Computed values

Crystal  Space group  System  expt.  Theory  Remark  Result
Zn$_3$Au$_2$Hf  P6/mmm  -  -  DFT-r2SCAN  -  density of states at the Fermi level 0.31 per eV per atom
Al$_5$Au$_5$Ba$_2$  Amm2  -  -  DFT-r2SCAN  -  mean net atomic charge of Ba from Bader analysis 1.30 e; mean net atomic charge of Au from Bader analysis -1.99 e; mean net atomic charge of Al from Bader analysis 1.47 e
NiSO$_4$  P2$_1$/m  at 300 K  -  r2SCAN+U+rVV10  -  lattice thermal conductivity 6.1 W/(m K); isotope-pure lattice thermal conductivity (LTC) 6.1 W/(m K); lattice thermal conductivity at a grain size of 100 nm 4.4 W/(m K); lattice heat diffusivity 2.6 mm²/s; C$_V$ 2.35 MJ/(m³ K); C$_v$-weighted anharmonic phonon linewidth as % of frequency 1.9
NbHf$_5$C$_5$  C2/m  -  -  DFT-r2SCAN  -  niobium electric field gradient (V$_{zz}$) 2.67 ×10²¹ V/m²; Nb-site field-gradient asymmetry parameter 0.75; size of the Nb NMR quadrupolar coupling C$_Q$ 20.7 MHz; position of the highest-frequency peak in the niobium NQR spectrum 3.28 MHz
InZn$_3$Au$_4$Ca$_2$  P$\bar{4}$m2  -  -  DFT-r2SCAN  -  real part of the relative permittivity at 633 nm -19; imaginary relative permittivity (2nk) at 633 nm 12
In$_2$LaCa  P4/mmm  -  -  DFT-r2SCAN  -  Drude plasma frequency 4.04 eV; rms electron group velocity at E$_F$ 5.99 ×10⁵ m/s; ρλ 19.1 ×10⁻¹⁶ Ω m²; ω$_p$,min 3.68 eV; largest principal plasma frequency 4.68 eV; ρλ along the most favorable axis 14.4 ×10⁻¹⁶ Ω m²
AgTi$_6$Sb$_2$  P$\bar{6}$2m  -  -  DFT-r2SCAN  -  titanium 3d density of states at the Fermi energy per eV per titanium atom 1.06; silver 4d density of states at the Fermi energy per eV per silver atom 0.082; antimony 5s density of states at the Fermi energy per eV per antimony atom 0.004; antimony 5p density of states at the Fermi energy per eV per antimony atom 0.041
ordered GeSe$_{0.25}$Te$_{0.75}$  Pm  at 2 GPa  -  DFT (LDA)  -  calculated bandgap energy 0.15 eV
wurtzite GaN  P6$_3$mc  point defect V$_\text{N}$  -  DFT-HSE06  at or just beyond a band edge in HSE06  ε(0/1−) − E$_v$ 3.19 eV; E$_c$ − ε(0/1−) 0.01 eV
Bi substituting for Si at the TiSi(101)/Si(001) interface  -  1.69×10¹⁴ per cm²  -  DFT-r2SCAN  a nearly equal site gives another shift; an idealized interface; this method failed its lab check  substitutional impurity energy in the bulk of the silicon, referenced to the principal interfacial site 0.78 eV; relative energy (Si site in the 7th atomic layer of Si vs. main interface site) 0.69 eV; ΔE (substituting for Si in Si atomic layer 3, relative to the main interface site) 0.40 eV; solute energy relative to the main interface site (Si site, second atomic layer on the Si side) 0.00 eV; energy with respect to the main interfacial site when replacing Si in the first atomic layer of silicon 0.30 eV; energy change on moving the impurity from the main interface site to the Si site in the first atomic layer of TiSi 0.05 eV
FeNi$_2$Te$_3$  P2$_1$/m  -  -  r2SCAN+rVV10  -  mean atomic volume 21.2 A^3/atom
Ti3O(PO4)3  P21/m  -  -  r2SCAN+U  -  effective mass of electrons 8.60 m_0
TiMnFe2Ir2Al2  P-4m2  neutral Ir-on-Fe antisite, 32-atom cell  -  DFT-r2SCAN  doubtful  mean radial shift ⟨Δr⟩ of the defect's first neighbours (negative if inward) 0.020 angstrom; displacement d$_{max}$ of the most displaced host atom 0.057 angstrom
Fe3Pt5  P2/m  Ir substituting for Pt (site 4 of 4), 1 in 20  -  DFT-r2SCAN  doubtful: it includes the strain energy of another functional's geometry  substitution energy E$_{sub}$ 0.56 eV
BaTiO3  Amm2  +3% shear strain between [010] and [100]  unstrained BaTiO3 (orthorhombic, Amm2): refractive index 2.395 (at 589 nm, least principal value)  HSE06+BSE  -  exciton binding energy (lowest direct state) 0.440 eV; lowest optically allowed excitonic transition energy 3.873 eV; real part of the complex refractive index at 589 nm with excitonic effects 2.378
Fe4Co3Si3  R3m  neutral Fe vacancy, Fe-rich  -  DFT-r2SCAN  -  E$_{form}$ 0.82 eV
InCdSbTe  R3m  -  -  r2SCAN + SOC  The undoped crystal's own electrons and holes change the coefficient by 10 μV/K or more up to 10¹⁸ per cm³ at 600 K and up to 10¹⁹ at 900 K, and the second set's often at heavier doping and lower temperature too. Those values, of which some even have their sign reversed, hang on the gap, and on giving electrons and holes the same relaxation time. r2SCAN usually makes a gap too narrow. HSE06 gives these bands a gap of 0.55 eV  intrinsic Seebeck coefficient along the a axis at 300 K -343 μV K⁻¹; intrinsic Seebeck coefficient along the a axis at 600 K -204 μV K⁻¹; intrinsic Seebeck coefficient along the a axis at 900 K -148 μV K⁻¹; intrinsic Seebeck coefficient along the c axis at 300 K -511 μV K⁻¹; intrinsic Seebeck coefficient along the c axis at 600 K -247 μV K⁻¹; intrinsic Seebeck coefficient along the c axis at 900 K -159 μV K⁻¹
Pd$_4$Mg$_2$Sr$_3$  C2/m  -  -  DFT-r2SCAN  -  Drude plasma frequency 4.06 eV; rms electron group velocity at E$_F$ 5.85 ×10⁵ m/s; ρλ 18.9 ×10⁻¹⁶ Ω m²; ω$_p$,min 3.37 eV; largest principal plasma frequency 4.36 eV; ρλ along the most favorable axis 16.2 ×10⁻¹⁶ Ω m²
Ga$_2$Li$_2$GeS$_6$  Fdd2  -  -  DFT-r2SCAN  -  highest infrared-active longitudinal optical mode frequency 426 cm-1
Ga$_4$ZnAs$_4$S  R3m  at 600 K  -  DFT-r2SCAN  -  lattice thermal conductivity κ$_L$ in the a direction 9.9 W/(m K); κ$_L$,b 9.9 W/(m K); lattice thermal conductivity along the c axis 7.8 W/(m K)
K$_2$CoCr$_4$O$_{14}$·2H$_2$O  P$\bar{1}$  -  -  r2SCAN+U  -  magnetic ordering (Curie) temperature 0.12 K; magnetic ordering temperature in the mean-field approximation 0.17 K; Weiss constant θ 0.17 K; bandwidth of the spin-wave dispersion 0.058 meV; stiffness constant D in the magnon dispersion E = Dq² 0.22 meV Å²; exchange stiffness A 0.00 pJ/m
SnAlBa$_2$P  P2$_1$/m  -  -  DFT-r2SCAN  -  calculated bandgap energy 0.24 eV
Hf2As3  P4/nmm  -  -  r2SCAN+rVV10  -  calculated bandgap energy 0.00 eV
WSrON$_2$  P1  point defect C$_\text{N}$, site 1a at 1.0 0.03 0.5, in equilibrium with the phases into which the crystal would decompose  -  r2SCAN with HSE06 band edges  -  defect formation energy E^f for a mid-gap Fermi level 3.19 eV